Calculated properties

With r²SCAN+U+rVV10, we obtain for trigonal Ti$_3$SeCl$_7$ [No. 143] (calculated at 600 K) a median speed of heat-carrying phonons along the lowest-κ direction of 1.4 km/s and a median phonon scattering time for heat-carrying modes in the direction of poorest heat conduction of 7.1 ps.

Calculations on AlSiTe3 [P-31m] (at 600 K) with r²SCAN+rVV10 yield a median v$_g$ of heat-carrying phonons along the κ$_{max}$ direction of 1.7 km/s and a κ-weighted median phonon lifetime for transport along the most conductive direction of 8.3 ps.

With r²SCAN, we obtain for monoclinic BiGd$_3$O$_3$ [No. 12] (calculated at 300 K) a median speed of heat-carrying phonons along the lowest-κ direction of 1.2 km/s and a median phonon scattering time for heat-carrying modes in the direction of poorest heat conduction of 11 ps.

Calculations on orthorhombic Ga$_2$Se$_2$S [No. 44] (calculated at 600 K) with r²SCAN+rVV10 yield a median v$_g$ of heat-carrying phonons along the κ$_{max}$ direction of 1.7 km/s and a κ-weighted median phonon lifetime for transport along the most conductive direction of 11 ps.

With r²SCAN, we obtain for tetragonal Zr$_2$La$_2$O$_5$Se$_2$ [No. 139] (calculated at 600 K) a median speed of heat-carrying phonons along the lowest-κ direction of 1.9 km/s and a median phonon scattering time for heat-carrying modes in the direction of poorest heat conduction of 15 ps.

With r²SCAN+rVV10, we obtain for Janus SnSeS [No. 156] (calculated at 600 K) a median v$_g$ of heat-carrying phonons along the κ$_{max}$ direction of 2.4 km/s and a κ-weighted median phonon lifetime for transport along the most conductive direction of 6.5 ps.

With r²SCAN+rVV10, we obtain for tetragonal Al$_2$BiSe$_4$ [No. 126] (calculated at 600 K) a median v$_g$ of heat-carrying phonons along the κ$_{max}$ direction of 1.8 km/s and a κ-weighted median phonon lifetime for transport along the most conductive direction of 12 ps.

Calculations on CoPt2O6 [P-31m] (at 600 K) with r²SCAN+U yield a median speed of heat-carrying phonons along the lowest-κ direction of 1.4 km/s and a median phonon scattering time for heat-carrying modes in the direction of poorest heat conduction of 8.6 ps.

With r²SCAN+rVV10, we obtain for monoclinic SiS$_2$O$_8$ [No. 12] (calculated at 300 K) a median v$_g$ of heat-carrying phonons along the κ$_{max}$ direction of 5.2 km/s and a κ-weighted median phonon lifetime for transport along the most conductive direction of 2.1 ps.

With r²SCAN+rVV10, we obtain for K2CoS2 [Ibam] (at 300 K) a median v$_g$ of heat-carrying phonons along the κ$_{max}$ direction of 1.7 km/s and a κ-weighted median phonon lifetime for transport along the most conductive direction of 4.9 ps.

With r²SCAN+rVV10, we obtain for monoclinic MnSbSe$_4$ [No. 12] (calculated at 300 K) a median speed of heat-carrying phonons along the lowest-κ direction of 1.2 km/s and a median phonon scattering time for heat-carrying modes in the direction of poorest heat conduction of 61 ps.

With r²SCAN+rVV10, we obtain for PbTiO3 [R-3] (at 300 K) a median v$_g$ of heat-carrying phonons along the κ$_{max}$ direction of 1.9 km/s and a κ-weighted median phonon lifetime for transport along the most conductive direction of 15 ps.